Computed values

crystal & space group & method & mean Bader basin volume (Ag) [Å³] & mean Bader basin volume (Ra) [Å³] & mean Bader basin volume (F) [Å³] \\
\hline
AgRa₂F₆ & No. 64 & DFT (r2SCAN) & 14.9 & 27.3 & 14.4 \\